First-principles data

Formula & Symmetry & Method & Result \\
\hline
monoclinic Co$_{4}$La$_{8}$Ca & No. 12 & r²SCAN & net magnetic moment 0.00 μB per atom \\
triclinic Cr$_{2}$FePbF$_{8}$ & No. 2 & HSE & sizes of the largest moments within atomic spheres (Fe) 3.48 μB; sizes of the largest moments within atomic spheres (Cr) 3.07 μB \\